HSE06 hybrid DFT gives orthorhombic F6IrKNi (Imma) a largest absolute integrated magnetization in any Ni atomic sphere of 1.74 μ_B.
HSE06 hybrid DFT predicts that K2Ir(IO3)6 (R-3) has a largest absolute integrated magnetization in any Ir atomic sphere of 0.52 μ_B.
HSE06 hybrid DFT gives Cu2ZnTeO6 (C2/c) a largest absolute integrated magnetization in any Cu atomic sphere of 0.74 μ_B.
HSE06 hybrid DFT gives triclinic MnO11P4 (P-1) a largest absolute integrated magnetization in any Mn atomic sphere of 4.28 μ_B.
HSE06 hybrid DFT predicts that monoclinic CaCuFeLaO6 (Pc) has a largest absolute integrated magnetization in any Fe atomic sphere of 3.31 μ_B and a largest absolute integrated magnetization in any Cu atomic sphere of 0.93 μ_B.
HSE06 hybrid DFT gives monoclinic Br4InMnNa (P2_1/m) a largest absolute integrated magnetization in any Mn atomic sphere of 4.40 μ_B.
HSE06 hybrid DFT gives monoclinic Fe2O7Ta2 (C2/m) a largest absolute integrated magnetization in any Fe atomic sphere of 3.46 μ_B.
HSE06 hybrid DFT predicts that tetragonal Cu3O4Si (I-42m) has a largest absolute integrated magnetization in any Cu atomic sphere of 0.64 μ_B.